Calculated properties

1. Ca2B2S5 (021) surface (C2/c): r2SCAN surface energy 0.48 J/m²
2. SrSnF6 (R-3): PET-MAD-S 1.6 (machine-learned potential) (remark: doubtful: it relaxed to a cell whose proportions differ from the given one's by over 8%) shear modulus (Hill average) 7.66 GPa, Young's modulus (Hill average) 16.30 GPa, elastic constant C11 17.10 GPa, elastic constant C12 -7.56 GPa, elastic constant C13 8.05 GPa, elastic constant C33 24.97 GPa
3. NiPdSi2 (Pmc21), neutral Si vacancy: r2SCAN energy of a vacancy of the most electronegative element 1.10 eV, change of the net moment by a vacancy 0.00 μB
4. Ge3As2P (C2/m): HSE06+SOC undoped conductivity over relaxation time (best conducting, 600 K) 0.00089 ×10¹⁸ per Ω m s, undoped conductivity over relaxation time (best conducting, 900 K) 0.039 ×10¹⁸ per Ω m s, undoped conductivity over relaxation time (second, 600 K) 0.00057 ×10¹⁸ per Ω m s, undoped conductivity over relaxation time (second, 900 K) 0.028 ×10¹⁸ per Ω m s, undoped conductivity over relaxation time (third, 600 K) 0.00041 ×10¹⁸ per Ω m s, undoped conductivity over relaxation time (third, 900 K) 0.017 ×10¹⁸ per Ω m s